First-principles data

ZrIr2Co in P4/mmm was studied in PET-OMat-S (machine-learned potential), where its unit cell volume (4 atoms) equals 59.42 Å³ and its volume per atom equals 14.85 Å³.

Within EAM (force field), TiAg in R3̄m is found to have a unit cell volume (hexagonal axes) of 106.1 Å³ and a number of atoms in the cell of 6.

Within DFT-PBEsol, Tl₂Te₅ in I4/m is found to have a unit cell volume of 467.8 Å³ and a number of formula units Z of 2.

ordered Ni₄Sn₀.₅Ge₀.₅ in C2/m was studied in BEEF-vdW, where its unit cell volume equals 269.3 Å³ and its number of atoms in the cell equals 20.

Within DFT-r2SCAN, Bi3TaO7 in P-1 is found to have a unit cell volume of 328.7 Å³, a number of atoms in the cell of 22 and a volume per atom of 14.94 Å³.

TlZnF₃ in Pm3̄m was studied in PET-MAD-S 1.6 (machine-learned potential), where its unit cell volume equals 69.78 Å³ and its number of atoms in the cell equals 5.

perovskite YTiO₃ was studied in DFT-r2SCAN, where its unit cell volume (20 atoms) equals 230.0 Å³ and its volume per atom equals 11.50 Å³.

K₂PuO₄ in I4/mmm was studied in DFT-r2SCAN, where its unit cell volume equals 241.9 Å³, its number of formula units Z equals 2 and its volume per atom equals 17.28 Å³.

LaLu₃S₄ in Pm3̄m was studied in PET-OMat-S (machine-learned potential), where its unit cell volume equals 168.5 Å³ and its number of formula units Z equals 1.

Zr₄MoAu₃ in P4/mmm was studied in DFT-r2SCAN, where its unit cell volume (8 atoms) equals 157.0 Å³ and its volume per atom equals 19.62 Å³.

Within r²SCAN+U, CuZn7Ni8O16 in C2/m is found to have a unit cell volume (64 atoms) of 604.2 Å³.

Within vdW-DF3-opt1, InGa₂AlAs₄ in P4̄2m is found to have a unit cell volume of 194.1 Å³ and a number of formula units Z of 1.